Calculated properties

Q: What does r²SCAN+rVV10 give for Cs$_2$RbPaS$_4$ [P2/m]?
A: The energy above hull is 0.0 meV/atom, the cohesive energy is 4.38 eV/atom, the density is 4.44 g/cm³ and the formation energy with spin-orbit coupling is -1.694 eV/atom.

Q: What does r²SCAN+rVV10 give for C$_7$H$_3$N$_3$O$_4$ [Pbcn]?
A: The energy above hull is 638 meV/atom, the cohesive energy is 5.09 eV/atom and the density is 1.81 g/cm³.

Task: estimate the r²SCAN result for Pb$_2$CdUO$_8$ [Cmmm].
Answer: energy above hull 40 meV/atom, cohesive energy 4.68 eV/atom, density 8.55 g/cm³ and formation energy with spin-orbit coupling -1.749 eV/atom

Q: What does r²SCAN+rVV10 give for Li2TlReCl8 [P-1]?
A: The energy above hull is 69 meV/atom, the cohesive energy is 3.32 eV/atom, the density is 3.99 g/cm³ and the formation energy with spin-orbit coupling is -1.293 eV/atom.

Task: estimate the r²SCAN result for Ba$_2$Au [Pbca].
Answer: energy above hull 8 meV/atom, cohesive energy 3.05 eV/atom, density 5.89 g/cm³ and formation energy with spin-orbit coupling -0.555 eV/atom

Q: What does r²SCAN give for BaCaHg2F8 [I-4m2]?
A: The energy above hull is 41 meV/atom, the cohesive energy is 3.88 eV/atom, the density is 6.60 g/cm³ and the formation energy with spin-orbit coupling is -2.864 eV/atom.

Q: What does r²SCAN+rVV10 give for K$_2$SrBr$_4$ [Pbam]?
A: The energy above hull is 12 meV/atom, the cohesive energy is 3.56 eV/atom and the density is 3.24 g/cm³.

Task: estimate the r²SCAN+rVV10 result for C$_{10}$H$_{18}$OS$_4$ [P2$_1$].
Answer: energy above hull 105 meV/atom, cohesive energy 4.22 eV/atom and density 1.45 g/cm³

Q: What does r²SCAN+U give for cobalt niobate (CoNb$_2$O$_6$) [C2/m]?
A: The energy above hull is 63 meV/atom and the density is 5.12 g/cm³.
In experiments on CoNb2O6 (Pbcn), the density is 5.56 g/cm³.

Task: estimate the r²SCAN+U result for MnV$_4$O$_{12}$ [P1].
Answer: energy above hull 70 meV/atom and density 4.05 g/cm³

Q: What does r²SCAN+rVV10 give for Cs$_2$ScInBr$_6$ [R$\bar{3}$]?
A: The energy above hull is 34 meV/atom, the cohesive energy is 3.51 eV/atom and the density is 4.09 g/cm³.

Task: estimate the r²SCAN result for Ba$_3$SrGe$_2$O$_8$ [P$\bar{3}$m1].
Answer: energy above hull 36 meV/atom, cohesive energy 5.44 eV/atom and density 5.41 g/cm³

Q: What does r²SCAN+rVV10 give for HgN$_2$Br$_2$ [C2/m]?
A: The energy above hull is 10 meV/atom, the cohesive energy is 2.99 eV/atom, the density is 4.69 g/cm³ and the formation energy with spin-orbit coupling is -0.331 eV/atom.

Task: estimate the r²SCAN+rVV10 result for Rb$_2$BeSiTe$_4$ [Fddd].
Answer: energy above hull 46 meV/atom, cohesive energy 3.22 eV/atom, density 4.14 g/cm³ and formation energy with spin-orbit coupling -0.663 eV/atom

Q: What does r²SCAN+rVV10 give for BaUNpS6 [P-31c]?
A: The energy above hull is 120 meV/atom, the cohesive energy is 5.22 eV/atom, the density is 5.06 g/cm³ and the formation energy with spin-orbit coupling is -1.724 eV/atom.

Task: estimate the r²SCAN result for Li$_2$NpGeSe$_4$ [P2/m].
Answer: energy above hull 69 meV/atom, cohesive energy 3.88 eV/atom, density 5.82 g/cm³ and formation energy with spin-orbit coupling -1.189 eV/atom

Task: estimate the r²SCAN+rVV10 result for SrMgSnSe$_4$ [Fdd2].
Answer: energy above hull 4 meV/atom, cohesive energy 3.86 eV/atom, density 4.53 g/cm³ and formation energy with spin-orbit coupling -1.287 eV/atom
Measurements on SrMgSnSe4 (orthorhombic) find a density of 4.554 g/cm³ (X-ray density).

Q: What does r²SCAN+rVV10 give for C$_{12}$H$_{10}$Cl$_2$N$_2$S$_2$ [P2$_1$/c]?
A: The energy above hull is 361 meV/atom, the cohesive energy is 4.76 eV/atom and the density is 1.56 g/cm³.

Q: What does r²SCAN give for NASICON-type RbZr$_2$(AsO$_4$)$_3$?
A: The energy above hull is 0.0 meV/atom, the cohesive energy is 5.33 eV/atom and the density is 3.83 g/cm³.

Task: estimate the r²SCAN+rVV10 result for YAlSe3 [Cm].
Answer: energy above hull 52 meV/atom, cohesive energy 4.78 eV/atom and density 4.24 g/cm³

Task: estimate the r²SCAN+U+rVV10 result for RbCdTiCl$_6$ [Cc].
Answer: energy above hull 29 meV/atom and density 2.85 g/cm³

Q: What does r²SCAN+rVV10 give for CsCaTmBr6 [P312] (remark: 4f levels left out)?
A: The energy above hull is 31 meV/atom and the density is 3.78 g/cm³.

Task: estimate the r²SCAN+rVV10 result for TlBiIn2Br6 [P21/c].
Answer: energy above hull 77 meV/atom, cohesive energy 2.71 eV/atom, density 5.41 g/cm³ and formation energy with spin-orbit coupling -0.746 eV/atom

Task: estimate the r²SCAN+rVV10 result for BaLaAgTe$_3$ [Cmcm].
Answer: energy above hull 0.0 meV/atom, cohesive energy 4.42 eV/atom, density 6.22 g/cm³ and formation energy with spin-orbit coupling -1.554 eV/atom